DFT results

[r²SCAN] V2Ni [Fmmm], -1% biaxial strain in the (010) plane: average DOS within approximately ±0.2 eV of the Fermi level = 0.968 states/eV per atom, Fermi-surface average of v_F = 3.435 10⁵ m/s, total energy per atom referenced to zero strain = 2.093 meV atom⁻¹, avg. in-plane stress (+ = tension) = -3.030 GPa
[HSE] LaAgW2O8 [#82]: highest phonon frequency at q = 0 for the cell used in the calculation = 952.2 1/cm
[GGA-PBEsol] MgRu2CoC [#123]: E_form = 0.02 eV per atom
[r²SCAN] Ag2TeO3 [#14], (100)-oriented surface: surface ionization potential (IP) = 5.15 eV
[r2SCAN+U+rVV10] Rb6Na2MnW6O24·12H2O [R-3m]: bulk modulus B = 40 GPa
[HSE] CoBi2O6 [P-31m]: C44 = 44.40 GPa, largest atomic spin magnetic moment = 2.756 μB, Poisson's ratio (Voigt–Reuss–Hill average) = 0.332, longitudinal wave velocity of the polycrystalline aggregate = 4.666 km/s, v_t (polycrystal) = 2.340 km/s, Θ_D (elastic) = 335.0 K
[HSE] wurtzite ZnO, Si–vacancy defect pair (Si_Zn–V_O) (remark: Si_Zn–v_O(+4) may not be converged; shallow levels aren't counted): q_max (most positive stable charge) = 4 e
[r²SCAN] MoPd9Ag2 [#123]: C_abs/V of a small sphere in water (400–700 nm) = 12 μm²/μm³, C_abs/V of a small sphere in water (700–1350 nm) = 3.2 μm²/μm³
[r2SCAN+U] ScRhMo2O8 [#71]: bulk modulus B = 233 GPa
[r²SCAN] Zn [#229]: E_form = 0.10 eV per atom
[SevenNet-0 (machine-learned potential)] LaAlPbGe [P3m1]: E_form = -0.35 eV per atom
[r²SCAN] Sr2NiCuAl4 [#38]: L* (CIELAB colour) = 72, CIELAB a* = 0.00, b* (CIELAB color) = -2, CIELAB chroma = 2
[r²SCAN] Cu6TaNbSe8 [#216], at a temperature of 300 K: cubic anharmonic force as a percentage of the harmonic force at classical thermal displacements = 19, four-phonon share of heat-carrying phonon scattering in per cent = 9, 100 × κ_C/(κ_P + κ_C) = 2
[r²SCAN] Zr3Tc [#71]: L* (CIELAB colour) = 78, CIELAB a* = 1, b* (CIELAB color) = -3, CIELAB chroma = 3
[HSE] BaCu2SiSe3S [#1]: theoretical energy band gap = 2.13 eV
[r2SCAN+rVV10] Ba5Sb4 [#64]: pressure coefficient of the highest-frequency mode = 4.4 cm-1/GPa, mode gamma of the highest-energy phonon = 0.90, minimum mode Grüneisen parameter for frequencies at or above 50 cm-1 = 0.2, B = 31 GPa